First-principles data

formula; symmetry; functional; remark; magnetic moment [μB/formula unit]
FeRhPdNi; Pmmm; MS2; -; 5.14
MgPd₂Zn; No. 139; r²SCAN; -; 0.00
Er₂OsAl₃; No. 194; r²SCAN; 4f moments left out; 0.00
Cs2LiLuCl6; Fm-3m; HSE; -; 0.00
Lu2Cd(NO3)8; I-4; HSE; -; 0.00
Sc₂Ni₆B; No. 225; r²SCAN; -; 0.84
Fe₃CoPd₂; No. 12; AM05+SOC; another spin order may be lower; 10.46
Y₂ZrCu; No. 123; r²SCAN; -; 0.00
RbSrBr3; Pnma; r²SCAN; -; 0.00
NaSc5Ir4Au2; P4/mmm; GGA-PBEsol; -; 0.00
La2Bi3Te3I9; P31m; HSE06+D3; -; 0.00
Mn₃Al; No. 139; GGA-PBE; -; 1.41
YGe₂; No. 141; r²SCAN; -; 0.00
BiMn₇O₁₂; No. 8; r²SCAN; -; 28.0
Sr₆Y₂Al₄O₁₅; No. 5; HSE; -; 0.00
FeRh2; P-3m1; r²SCAN; -; 0.00
K₃AgMn₂Cl₉; No. 164; r2SCAN+U+rVV10; -; 9.0
Sb2S5; P21; r2SCAN+rVV10; -; 0.00
BaSc₂F₈; No. 5; r2SCAN+rVV10; -; 0.00
Zr₇TiNi₈CAs₇; No. 6; GGA-PBEsol; -; 0.00
Fe₂CoPt; No. 47; GGA-PBEsol; another spin order may be lower; 7.26
perovskite strontium cerium oxide; -; r²SCAN; -; 0.00
MgV6O15; Cm; r²SCAN; -; 2.00
Ba₂InRuO₆; No. 225; r²SCAN; -; 0.00